DFT results

1. tetragonal calcium rhodium iridium phosphide Ca2RhIr3P4 in P-4m2: r²SCAN energy above hull 77 meV/atom, cohesive energy 5.42 eV/atom, states at Fermi level 0.33 per eV per atom, unenhanced Sommerfeld coefficient 7.8 mJ/(mol K²), density 9.09 g/cm³, formation energy with spin-orbit coupling -0.962 eV/atom